1. triclinic Bi16ZrTi15O56 [#2]: r²SCAN magnetic moment 0.00 μB per formula unit
2. L11 PtCo: PBE magnetic moment 2.1 μB per formula unit
3. tetragonal Ta2MnFeRu4 [#139]: LDA (remark: another spin order may be lower) magnetic moment 6.89 μB per formula unit
4. VTiNbS6 [R3]: optB88-vdW (remark: another spin order may be lower) magnetic moment 1.17 μB per formula unit
5. cubic MnPd [#221]: LAK (remark: not the ground state) magnetic moment 4.58 μB per formula unit
6. monoclinic C5H10N2F2 [#15]: r2SCAN+rVV10 magnetic moment 0.00 μB per formula unit
7. HfZr4C5 [I4/m]: r²SCAN magnetic moment 0.00 μB per formula unit
8. orthorhombic Ti3SiO6 [#63]: r2SCAN+U magnetic moment 0.00 μB per formula unit